crystal & symmetry & system & method & remark & result & experiment \\
\hline
Cs3Mo2I9 & R3m, rhombohedral & - & r²SCAN+rVV10 & - & ρ_calc 5.06 g/cc; E_compound − E_competing phases 11 meV/atom; atomisation energy per atom 2.97 eV/atom & - \\
CsCl-type rubidium bromide & - & (1 1 0) surface, 14.4 Å thick film & PBEsol & - & surface electron affinity (EA) 1.6 eV & - \\
SrIrH7 & P212121, orthorhombic & - & r2SCAN & - & net spin moment 0.0 μ_B/atom & - \\
cerium diphosphide (CeP2) & P21/c, monoclinic & - & r²SCAN+rVV10 & the magnetic order is undecided & largest atom-resolved magnetic moment 0.88 μ_B; spontaneous magnetization 0.17 T; abs(P(E_F)) 78 %; energy advantage of parallel spin alignment over the best alternative arrangement 4 meV per magnetic atom & - \\
zinc-blende boron phosphide & - & under an applied pressure of 4 GPa & PBE+D4 & - & m_e* 0.30 m_0 & BP (zincblende, F-43m) at ambient pressure: electron mass 0.67 m_e (300 K) \\
Mg2Cu & Fddd, orthorhombic & - & PBE & - & shear elastic modulus 29.9 GPa; tensile modulus 76 GPa & - \\
BaCaTiO4 & Cmcm & - & r2SCAN & - & ρ_calc 4.26 g/cc; E_compound − E_competing phases 51 meV/atom; atomisation energy per atom 6.18 eV/atom & - \\
delta-hafnium nitride & - & - & PBE & - & near-Fermi-level density of states (DOS, window half-width ≈ 0.4 eV) 0.300 states/eV per atom & - \\
RbTlCr2O8 & C2/m, monoclinic & - & r2SCAN & - & r2SCAN high-frequency relative permittivity 3.57 & - \\
BiHgSbS4 & Cm, monoclinic & - & r²SCAN, of the electrons alone & - & linear birefringence 0.503; index of refraction 2.984 & - \\
TaI2Br2 & Immm, orthorhombic & - & G0W0 from r²SCAN (with r²SCAN's spin-orbit coupling added) & - & theoretical lowest direct G₀W₀ quasiparticle gap including SOC 1.99 eV; theoretical minimum direct gap minus fundamental gap from G0W0 with spin-orbit coupling 0.00 eV & - \\
MoSTe & P63mc & sheet, 2 layers & PBE+D3(BJ) & - & cleaving energy 0.8 J/m2 & - \\